VRuAu2 [P4/mmm] by DFT-LDA (remark: doubtful; another spin order may be lower) -> magnetic moment 1.09 μB per formula unit
HfTa2Nb [F-43m] by DFT (r2SCAN) -> magnetic moment 0.00 μB per formula unit
Fe3ZnN [R-3m] by DFT (r2SCAN) (remark: the magnetic order is undecided) -> magnetic moment 0.00 μB per formula unit
barium iron niobate [P4/mmm] by DFT (PBEsol) (remark: other calculations of this phase find no net moment) -> magnetic moment 3.99 μB per formula unit
MgIn2GeN4 [I-42m] by HSE06+D3 -> magnetic moment 0.00 μB per formula unit
GdB12 [Fm-3m] by DFT (PBEsol) (remark: other calculations of this phase find no net moment) -> magnetic moment 6.83 μB per formula unit
CoCu [P-6m2] by LAK -> magnetic moment 1.76 μB per formula unit
MgNi2H4 [Cmcm] by DFT (PBEsol) -> magnetic moment 0.00 μB per formula unit